First-principles data

TaSbV2O10 (Pm, no. 6) by DFT (LDA) -> cell volume (14 atoms) 177.4 Å³
Ti2PtSi2 (P4/mbm) by r2SCAN+SOC -> cell volume V 146.7 Å³, number of formula units Z 2, volume per atom 14.67 Å³
B1 YSb by DFT (PBEsol) -> conventional cell volume 229.0 Å³, number of atoms in the cell 8
DyCdGa (P-62m) by DFT (r2SCAN) -> unit cell volume 196.1 Å³, number of atoms in the cell 9
CuCsO (I4/mmm, no. 139) by CAM-B3LYP -> unit cell volume 610.4 Å³, number of formula units Z 8
AgCuNi6Co4 (I4/mmm, no. 139) by MACE-MPA-0 (machine-learned potential) -> volume of the unit cell (Z = 2) 278.7 Å³
La2RuAlO6 (R-3) by DFT (PBE) -> volume of the conventional unit cell (hexagonal axes, Z = 3) 357.0 Å³
AuBa4O (P21/m, no. 11) by DFT (r2SCAN) -> unit cell volume (Z = 2) 566.2 Å³
UCl2F (Cmcm, no. 63) by r2SCAN+rVV10 -> unit cell volume 389.6 Å³, number of atoms in the cell 16
MoZr3 (P4/nmm, no. 129) by r2SCAN+SOC -> unit cell volume (Z = 2) 168.2 Å³
NiWTi2 (Cmmm, no. 65) by hybrid DFT (HSE06) (remark: doubtful: the cells may be in different spin or electronic states, so their differences needn't come from the stated change) -> volume of the unit cell (8 atoms) 117.5 Å³
VHf2O6 (Fdd2, no. 43) by DFT (PBE) -> unit cell volume 956.2 Å³, number of formula units Z 8
AlIr2Mo (P4/mmm, no. 123) by PET-OMAD-S (machine-learned potential) -> volume of the conventional unit cell (Z = 1) 55.89 Å³, volume per atom 13.97 Å³
NiSmSi (I41md, no. 109) by DFT (r2SCAN) -> unit-cell volume (12 atoms) 231.7 Å³, volume per atom 19.31 Å³
Mg2SiGeSb4 (I-4) by SevenNet-l3i5 (machine-learned potential) -> cell volume 514.3 Å³, number of atoms in the cell 16
hcp Ag (P63/mmc) by GFN1-xTB (tight binding) -> unit-cell volume (2 atoms) 37.86 Å³
RhErPb3O6 (R-3c, no. 167) by DFT (r2SCAN) -> conventional cell volume (hexagonal axes, Z = 6) 972.8 Å³
pyrope garnet Al2Mg3Si3O12 by DFT (r2SCAN) -> unit cell volume (160 atoms) 1496 Å³
TiSiC2 (P3m1, no. 156) by MACE-MPA-0 (machine-learned potential) -> unit cell volume (4 atoms) 46.79 Å³, volume per atom 11.70 Å³
ZnMg2P2 (P3m1, no. 156) by DFT (r2SCAN) -> unit cell volume (Z = 1) 91.15 Å³
ScGa2AlN4 (P-42m) by DFT (PBE) -> unit cell volume 97.79 Å³, number of formula units Z 1, volume per atom 12.22 Å³
PtSrBaO3 (C2/m, no. 12) by MACE-MPA-0 (machine-learned potential) -> unit-cell volume (Z = 4) 406.3 Å³
In3Ga4N7 (R3m, no. 160) by DFT (PBEsol) -> unit cell volume (hexagonal axes) 550.3 Å³, number of atoms in the cell 42, volume per atom 13.10 Å³
In8Cu2Li2As3PS8 (Pm, no. 6) by PET-OMat-S (machine-learned potential) -> unit cell volume (24 atoms) 587.3 Å³, volume per atom 24.47 Å³